Simulation summary

BaPd2PtIn4 [R-3m] / DFT (r2SCAN) / number of electrons in occupied 5p states per Ba atom 5.9 / centroid of the occupied Ba 5p PDOS (EF = 0) -13.99 eV / number of electrons in occupied 4d states per Pd atom 9.4 / centroid of the occupied Pd 4d PDOS (EF = 0) -3.05 eV / number of electrons in occupied 5d states per Pt atom 9.1 / centroid of the occupied Pt 5d PDOS (EF = 0) -3.48 eV
NaEuHgSb [F-43m] / r2SCAN+rVV10 / number of electrons in occupied 5d states per Eu atom 1.8 / number of electrons in occupied 4f states per Eu atom 6.9 / centre of gravity of the occupied Eu 4f states with respect to the top of the valence band -0.41 eV / number of electrons in occupied 5d states per Hg atom 9.9 / centre of gravity of the occupied Hg 5d states with respect to the top of the valence band -7.80 eV / number of electrons in occupied 5s states per Sb atom 1.6